tetragonal MnF2(110)/hexagonal InGaO3(10-12) | r²SCAN+rVV10 | work of separation 1.47 J/m² | shortest distance across 2.11 Å | interface dipole -0.34 eV
hexagonal ZrB2(0001)/monoclinic V2O5(001) | r²SCAN+rVV10 (remark: this method failed a lab check: work of separation) | work of separation 4.77 J/m²
Al-terminated Ti3AlC2(0001)–Cr(110) interface | r²SCAN+rVV10 | work of separation 3.47 J/m² | work of adhesion (at most twice the metal's surface energy) 3.47 J/m² | spacing 2.15 Å
cubic Al(100)/hexagonal VP(10-10) | r²SCAN+rVV10 | work of separation 2.08 J/m² | shortest distance across 2.36 Å | contact potential -0.606 eV
TeO2(101)–Ag(001) interface | r²SCAN+rVV10 (remark: this method failed a lab check: a work of adhesion's change between two substrates) | work of separation 0.61 J/m² | work of adhesion (at most twice the metal's surface energy) 0.61 J/m² | contact angle 122 degrees
orthorhombic NaAlF4(010)/cubic HfO2(110) | r²SCAN+rVV10 | work of separation 1.47 J/m² | shortest distance across 2.18 Å | interface dipole -1.03 eV
orthorhombic Y3Ge5(011)/cubic Cu(100) | r²SCAN+rVV10 | work of separation 2.32 J/m² | shortest distance across 2.34 Å | contact potential -0.154 eV
cubic Pt(111)/hexagonal Pd2Si(11-21) | r²SCAN+rVV10 | work of separation 3.89 J/m² | shortest distance across 2.34 Å | contact potential 0.771 eV